C3H6Br2Cu2N6 in P21/m by r2SCAN+rVV10 => gap slope with pressure 115 meV/GPa, calculated gap slope with log volume -2.26 eV, calculated least direct gap slope with log volume -2.26 eV, hydrostatic bulk modulus 19.6 GPa
Ca6NiN5 in P63/mcm by r²SCAN => gap slope with pressure -7.1 meV/GPa, calculated gap slope with log volume 0.60 eV, calculated least direct gap slope with log volume 0.40 eV, log moment slope with log volume 0.16, hydrostatic bulk modulus 84.8 GPa
BiAgTeSe in P63mc by r2SCAN+rVV10 => gap slope with pressure 25.4 meV/GPa, calculated gap slope with log volume -1.38 eV, calculated least direct gap slope with log volume -1.38 eV, hydrostatic bulk modulus 54.2 GPa
Rb3Tm2Cu4Br13 in Pn-3 by r2SCAN+rVV10 (remark: 4f levels left out) => gap slope with pressure 124 meV/GPa, calculated gap slope with log volume -3.28 eV, calculated least direct gap slope with log volume -3.28 eV, hydrostatic bulk modulus 26.4 GPa
SnCO3 in Pnma by r2SCAN+rVV10 => gap slope with pressure -117 meV/GPa, calculated gap slope with log volume 2.47 eV, calculated least direct gap slope with log volume 2.87 eV, hydrostatic bulk modulus 21.0 GPa
Li8N2Te in I41md by r²SCAN => gap slope with pressure 5.3 meV/GPa, calculated gap slope with log volume -0.26 eV, hydrostatic bulk modulus 50.1 GPa
BaSc2F8 in C2 by r²SCAN => gap slope with pressure 10.1 meV/GPa, calculated gap slope with log volume -0.48 eV, calculated least direct gap slope with log volume -0.46 eV, hydrostatic bulk modulus 47.3 GPa
In2Zn2S5 in R3m by r2SCAN+rVV10 => gap slope with pressure 95.4 meV/GPa, calculated gap slope with log volume -5.97 eV, calculated least direct gap slope with log volume -5.97 eV, hydrostatic bulk modulus 62.6 GPa
Ba4Mn3O7(BO3) in Amm2 by r2SCAN+U => gap slope with pressure 19.7 meV/GPa, calculated gap slope with log volume -2.29 eV, calculated least direct gap slope with log volume -2.77 eV, log moment slope with log volume 0.20, hydrostatic bulk modulus 116 GPa
In2MgS4 in I-42m by r2SCAN+rVV10 => gap slope with pressure 38.2 meV/GPa, calculated gap slope with log volume -1.40 eV, calculated least direct gap slope with log volume -1.40 eV, hydrostatic bulk modulus 36.7 GPa
C8H10ClNO3 in P-1 by r2SCAN+rVV10 => gap slope with pressure 48.6 meV/GPa, calculated gap slope with log volume -0.73 eV, calculated least direct gap slope with log volume -0.38 eV, hydrostatic bulk modulus 15.0 GPa
NiBF5 in C2/c by r2SCAN+U => gap slope with pressure 11.8 meV/GPa, calculated gap slope with log volume -0.37 eV, calculated least direct gap slope with log volume -0.65 eV, log moment slope with log volume 0.00, hydrostatic bulk modulus 31.5 GPa